r²SCAN run on O6ScTaYb2 in P-1, triclinic finished: net magnetic moment per formula unit = 0.00 μB
r²SCAN run on Li5SbTl2 in I4/mmm, tetragonal finished: net moment = 0.00 μB/formula unit
r²SCAN run on AgTcO4 (silver pertechnetate) in I41/amd, tetragonal finished: magnetic moment = 0.00 μB/formula unit
GGA-PBEsol run on K2AgCrF6 in Fm-3m (remark: other calculations of this phase find no net moment) finished: net magnetic moment = 3.0 μB/formula unit